Formula; Space group; Theory; Remark; Result
LiEu2ZnIn2; P-6m2; r²SCAN; -; magnetic moment 0.00 μB per formula unit
Al3 Cu1 Ti2; P6_3/mmc, #194; HSE06; -; magnetic moment per formula unit 1.86 μB
Hg5 S1 Te4; R3m, #160; r2SCAN+rVV10; -; net magnetic moment 0.00 μB/formula unit
Al1 Po1 Si1; R-3m, #166; r²SCAN; -; net magnetic moment per formula unit 0.00 μB
pyrite-type magnesium ditelluride; Pa-3, #205; r2SCAN+rVV10; -; magnetic moment per formula unit 0.00 μB
Br6 Pa1 Sr1; C2/c, #15; r2SCAN+rVV10; -; magnetic moment 1.00 μB/formula unit
Al6 Co1 Ge2; P-62m, #189; r²SCAN; -; magnetic moment 0.00 μB/formula unit
Co10Ge3O16; R-3m; HSE06; -; net magnetic moment per formula unit 0.00 μB
Y2Ru2In; P4/mbm; r²SCAN; -; net magnetic moment 0.00 μB/formula unit
Bi2 Si1 Ta3; C2, #5; r2SCAN+rVV10; -; magnetic moment per formula unit 0.00 μB
ZnMnGe2O6; R3; HSE06; -; magnetic moment 0.00 μB/formula unit
S2 Te2 V1 W1; P3m1, #156; vdW-DF-C09; another spin order may be lower; net moment per formula unit 0.70 μB
K3SiPo3; C2/c; r2SCAN+rVV10; -; total magnetic moment 0.00 μB/formula unit
WAlGe; I4mm; GGA-PBE; -; total spin moment 0.00 μB per formula unit
Co6 Mn1 Pd1; P-6m2, #187; optB86b-vdW; another spin order may be lower; net magnetic moment per formula unit 13.44 μB
Be1 Ga2 O4; Fd-3m, #227; GGA-PBE; -; net moment 0.00 μB per formula unit